{"compound": "monoclinic SbNi7O12", "space_group": "Cm, monoclinic", "method": "PBE+U", "remark": "another spin order may be lower", "net magnetic moment [μB per formula unit]": 7.02}
{"compound": "NaEuO2", "space_group": "C2/c", "method": "DFT-r2SCAN", "net magnetic moment [μB per formula unit]": 6.0}
{"compound": "monoclinic BeSiO3", "space_group": "Cc, monoclinic", "method": "DFT-r2SCAN", "net magnetic moment [μB per formula unit]": 0.00}
{"compound": "rhombohedral HfZrVSe6", "space_group": "R3, rhombohedral", "method": "HSE12s", "remark": "another spin order may be lower", "net magnetic moment [μB per formula unit]": 1.69}
{"compound": "trigonal ZnGa11N12", "space_group": "P31m, trigonal", "method": "DFT-r2SCAN", "net magnetic moment [μB per formula unit]": 0.00}
{"compound": "orthorhombic Mo3Se4S2", "space_group": "Cmcm, orthorhombic", "method": "DFT-r2SCAN", "net magnetic moment [μB per formula unit]": 0.00}
{"compound": "tetragonal Lu2OCl4", "space_group": "P42/n, tetragonal", "method": "DFT-r2SCAN", "net magnetic moment [μB per formula unit]": 0.00}
{"compound": "tetragonal LaPtGa6", "space_group": "P4/mmm, tetragonal", "method": "DFT-r2SCAN", "net magnetic moment [μB per formula unit]": 0.00}
{"compound": "PbHfCl6", "space_group": "P-31c", "method": "r2SCAN+rVV10", "net magnetic moment [μB per formula unit]": 0.00}
{"compound": "MnInO3", "space_group": "Cc", "method": "DFT-r2SCAN", "net magnetic moment [μB per formula unit]": 4.0}
{"compound": "trigonal KNiPuBr6", "space_group": "P-31c, trigonal", "method": "r2SCAN+U", "net magnetic moment [μB per formula unit]": 0.00}
{"compound": "tetragonal GaBi2Te", "space_group": "P4/mmm, tetragonal", "method": "r2SCAN+rVV10", "net magnetic moment [μB per formula unit]": 0.00}
{"compound": "Cu2MnZrS4", "space_group": "Fmm2", "method": "BEEF-vdW", "net magnetic moment [μB per formula unit]": 0.00}
{"compound": "tetragonal KAg2VO4", "space_group": "I-42m, tetragonal", "method": "r2SCAN+rVV10", "net magnetic moment [μB per formula unit]": 0.00}
{"compound": "orthorhombic Sc2AlN3", "space_group": "Cmc21, orthorhombic", "method": "DFT-r2SCAN", "net magnetic moment [μB per formula unit]": 0.00}
{"compound": "tetragonal MnFeAl4", "space_group": "P4/mmm, tetragonal", "method": "DFT-HSE06", "remark": "other calculations of this phase find no net moment", "net magnetic moment [μB per formula unit]": 1.00}
{"compound": "cubic Cr4AgZnTe8", "space_group": "F-43m, cubic", "method": "WC", "remark": "another spin order may be lower", "net magnetic moment [μB per formula unit]": 11.49}
{"compound": "hexagonal FeCo6Ge", "space_group": "P-6m2, hexagonal", "method": "PBEsol+SOC", "net magnetic moment [μB per formula unit]": 10.22}
{"compound": "Ca8GaGe3", "space_group": "Pm-3m", "method": "DFT-PBEsol", "remark": "the magnetic order is undecided", "net magnetic moment [μB per formula unit]": 0.95}
{"compound": "Fe2CoPt3Ni2", "space_group": "Pmmm", "method": "optB88-vdW", "remark": "another spin order may be lower", "net magnetic moment [μB per formula unit]": 10.02}
{"compound": "orthorhombic CaAgVO4", "space_group": "Cmcm, orthorhombic", "method": "DFT-r2SCAN", "net magnetic moment [μB per formula unit]": 0.00}
{"compound": "cubic Y6Al2N", "space_group": "Fm-3m, cubic", "method": "DFT-r2SCAN", "net magnetic moment [μB per formula unit]": 0.00}
{"compound": "AgHg2AuO4", "space_group": "P-1", "method": "vdW-DF3-opt2", "net magnetic moment [μB per formula unit]": 0.00}
{"compound": "tetragonal ZrMoO4", "space_group": "I41/amd, tetragonal", "method": "r2SCAN+U", "net magnetic moment [μB per formula unit]": 2.00}
{"compound": "cubic CaTiF6", "space_group": "Fm-3m, cubic", "method": "DFT-PBE", "net magnetic moment [μB per formula unit]": 0.00}
{"compound": "FePtNi3", "space_group": "I4mm", "method": "DFT-PBEsol", "remark": "another spin order may be lower", "net magnetic moment [μB per formula unit]": 4.97}
{"compound": "triclinic MgNiP2O7", "space_group": "P1, triclinic", "method": "DFT-HSE06", "remark": "the magnetic order is undecided", "net magnetic moment [μB per formula unit]": 0.00}
{"compound": "orthorhombic ScSbTe3", "space_group": "Pnma, orthorhombic", "method": "DFT-r2SCAN", "net magnetic moment [μB per formula unit]": 0.00}
{"compound": "trigonal SiO2", "space_group": "P3121, trigonal", "method": "r2SCAN+rVV10", "net magnetic moment [μB per formula unit]": 0.00}
{"compound": "hexagonal Li3V2B6", "space_group": "P-6m2, hexagonal", "method": "DFT-r2SCAN", "net magnetic moment [μB per formula unit]": 0.00}
{"compound": "Rb2CeScS4", "space_group": "P2/m", "method": "r2SCAN+rVV10", "net magnetic moment [μB per formula unit]": 1.00}
{"compound": "AsVSe4", "space_group": "P-6m2", "method": "PBE+D3(BJ)", "remark": "another spin order may be lower", "net magnetic moment [μB per formula unit]": 0.96}